formula & symmetry & system & theory & result \\
\hline
FeCo7 & Immm & - & DFT-r2SCAN & mean Bader atomic volume of iron 10.6 Å3; mean Bader atomic volume of cobalt 11.1 Å3 \\
In(SeO$_{3}$)(OH) & P$\bar{1}$ & - & DFT-r2SCAN & computed E$_{gap}$ 4.24 eV \\
Pt3Al & Pm-3m & (111) surface & BEEF-vdW, on RPBE's structures & BEEF-vdW adsorption energy of CO -1.61 eV \\
C$_{14}$H$_{16}$NiO$_{2}$P$_{2}$Se$_{4}$ & P$\bar{1}$ & - & r2SCAN+rVV10 shifted to the HSE06 gap & real part of the refractive index at 589 nm with the electric field 30° off the a axis 1.91; n at 589 nm along the indicatrix axis 27° from the crystallographic c axis 1.94; index of refraction at 56° to the b-axis for a wavelength of 589 nm 2.09 \\
C2H9N4NaO3S & P-1 & - & r2SCAN and r2SCAN+rVV10 & highest LO frequency of the IR-active modes 3640 1/cm \\
FrGdZnS$_{3}$ & Cmcm & - & r2SCAN+rVV10 & mean Gd spin moment together with the spin it induces in its surroundings 7 Bohr magnetons \\
CsCeCuI$_{6}$ & C2 & - & r2SCAN+rVV10 & magnitude of the Cu quadrupole coupling constant 7.40 MHz; highest pure quadrupole resonance frequency of copper 3.94 MHz \\
Gd$_{3}$GaO$_{6}$ & R3 & - & r2SCANh & maximum site-projected spin moment 6.944 Bohr magnetons; energy of mixing ΔE$_{mix}$ (reference states: Ga$_{2}$O$_{3}$ and Gd$_{2}$O$_{3}$, both in space group R$\bar{3}$c) 67.96 meV per atom \\